Calculated properties

| Formula | Symmetry | Method | Result |
|---|---|---|---|
| NaK2Sb | F-43m, #216 | DFT (LDA) | cell volume V 487.6 Å³; number of atoms in the cell 16; volume per atom 30.47 Å³ |
| Cd2SSe | P3m1, #156 | DFT-r2SCAN | cell volume V 108.6 Å³; number of formula units Z 1; volume per atom 27.16 Å³ |
| Al | - | DFT-r2SCAN | cell volume V 63.48 Å³; number of atoms in the cell 4 |
| Fe2LaSi | R-3m, #166 | DFT-r2SCAN | cell volume V (hexagonal axes, 12 atoms) 226.6 Å³ |
| HfTe | Pnma | DFT-r2SCAN | cell volume V 191.4 Å³; number of atoms in the cell 8 |
| In2NSb | R3m, #160 | DFT-PBEsol | cell volume V (hexagonal axes, Z = 3) 282.2 Å³ |
| baddeleyite-type TaNO | - | r2SCAN+rVV10 | cell volume V 127.2 Å³; number of atoms in the cell 12; volume per atom 10.60 Å³ |
| BaAgNaSe2 | Cmme | DFT-r2SCAN | cell volume V 541.0 Å³; number of atoms in the cell 20; volume per atom 27.05 Å³ |
| NbPb2ScO6 | Pmm2, #25 | MACE-MPA-0 (machine-learned potential) | cell volume V 144.9 Å³; number of formula units Z 1 |
| Mn2YC2 | I4/mmm, #139 | MACE-MPA-0 (machine-learned potential) | cell volume V 115.9 Å³; number of formula units Z 2 |
| MnMgF3 | Pm-3m, #221 | r2SCAN+U | cell volume V 64.00 Å³; number of formula units Z 1; volume per atom 12.80 Å³ |
| Hg4SrGe3 | P4/mmm, #123 | MACE-MPA-0 (machine-learned potential) | cell volume V (Z = 1) 204.8 Å³ |
| CuYBaTe3 | Cmcm, #63 | DFT-PBEsol | cell volume V (24 atoms) 716.2 Å³; volume per atom 29.84 Å³ |
| Ag3Ru4 | R-3m | DFT-PBEsol | cell volume V (hexagonal axes, 21 atoms) 310.1 Å³ |
| CuAgCs2F6 | Fm-3m, #225 | r2SCAN+rVV10 | cell volume V (40 atoms) 638.0 Å³ |
| TaAgS3 | Cmcm, #63 | BEEF-vdW | cell volume V 385.2 Å³; number of formula units Z 4; volume per atom 19.26 Å³ |
| Zn4CuRh | C2/m, #12 | PET-OMAD-S (machine-learned potential) | cell volume V (12 atoms) 156.1 Å³; volume per atom 13.01 Å³ |
| B2 RuAl | Pm-3m | PET-OMAD-S (machine-learned potential) | cell volume V (2 atoms) 26.31 Å³ |
| Tm5As2S4 | P2/m, #10 | DFT-r2SCAN | cell volume V (11 atoms) 254.2 Å³ |
| MgLi2SiTe4 | I-42m | DFT-r2SCAN | cell volume V (Z = 2) 484.9 Å³ |
| TiSiC2 | P3m1, #156 | SevenNet-0 (machine-learned potential) | cell volume V 93.60 Å³; number of formula units Z 2 |
| Ta3HfSr2O7 | I4mm, #107 | DFT-r2SCAN | cell volume V 363.5 Å³; number of formula units Z 2 |
| PaO2Br | Cmcm, #63 | r2SCAN+rVV10 | cell volume V (Z = 4) 340.3 Å³ |
| Si2GeO6 | C2, #5 | rigid-ion Morse (force field) | cell volume V (18 atoms) 247.2 Å³ |